formula; symmetry; system; theory; remark; result
C12H12N2O4S2; C2/c; -; r²SCAN+rVV10 shifted to the HSE06 gap; -; "refractive index extrapolated to infinite wavelength 1.82; high-frequency relative permittivity 3.31; refractive index at 589 nm 1.88; long-wavelength Δn 0.408; double refraction for 589 nm light 0.482; Abbe number Vd 16"
Ba3WO6; P-1; -; r²SCAN; -; "electron effective mass at 22° from [110] 0.70 m0; electron effective mass at 18° from [1−10] 0.99 m0; electron effective mass along a direction 5° from [001] 1.6 m0"
γ-GaSe; R3m; H_i, in the growth that favours it most; r²SCAN+rVV10 with HSE06 band edges; -; E_form (EF at midgap) 1.62 eV
La2Co3NiAs4; P-4m2; -; r²SCAN; -; "electric field gradient Vzz at La -0.55 ×10²¹ V/m²; ηQ(La) 0.68; size of the La NMR quadrupolar coupling CQ 2.72 MHz; highest nuclear quadrupole resonance frequency of lanthanum 0.554 MHz; electric field gradient Vzz at Ni -2.98 ×10²¹ V/m²; ηQ(Ni) 0.00"
Ag3(AsF6)F6; P-1; -; r²SCAN; -; magnetic moment 0.00 μB/atom
Fddd Ag2SO4(111) on P2/c LuTaO4(010); -; -; r²SCAN+rVV10; -; "W_sep 0.61 J m-2; shortest interfacial contact distance 2.37 Å; interface dipole barrier -0.37 eV"
Sr2RuIrO6; R-3; -; r²SCAN shifted to the HSE06 gap; -; "refractive index extrapolated to infinite wavelength 4.59; high-frequency relative permittivity 21.0; refractive index at 589 nm 2.80; long-wavelength Δn 0.182; double refraction for 589 nm light 0.041; optical absorption edge at 1 μm⁻¹ (direct transitions only) 0.85 eV"
PdNiAuIn; Pmmm; -; vdW-DF2; -; ΔHf -0.15 eV/atom
NaMgAs(001)/CuGaS2(110) stack; -; -; r²SCAN+rVV10; -; "W_sep 0.419 J m-2; shortest interfacial contact distance 2.51 Å; interface dipole barrier -1.43 eV"
Sr2MnRh4Sn3; P-4m2; -; r²SCAN; metallic, and in good metals electrons carry most of the heat; "K/G 3.04; P-wave velocity VP 4.30 km/s; transverse acoustic velocity 2.05 km/s; vm 2.31 km/s; Debye temp. 247 K; minimum lattice thermal conductivity κ_min 0.60 W/m·K"
NaGeTaO5; C2/c; -; r²SCAN; -; "elastic modulus c11 92.7 GPa; elastic modulus c12 68.3 GPa; elastic modulus c13 47.8 GPa; elastic modulus c22 223 GPa; elastic modulus c23 69.9 GPa; elastic modulus c33 226 GPa"
Mg2MnVO4; P2/m; -; r²SCAN; -; magnetic moment 0.00 μB/atom